Simulation summary

HSE06 gives CrPt4Ni3 in I4/mmm (remark: doubtful: it includes the strain energy of another functional's geometry) an E_f of -0.33 eV per atom.
r2SCAN+U predicts that triclinic CaFe2CmO6 in #2 has an E_f of -2.47 eV per atom.
PET-OMAD-S (machine-learned potential) predicts that a sheet of GeInGaTe4 has an E_f of -0.16 eV per atom.
LDA predicts that tetragonal TaFe2Ni2Zn in #115 (2 + 2 superlattice) (remark: doubtful) has an E_f of -0.21 eV per atom.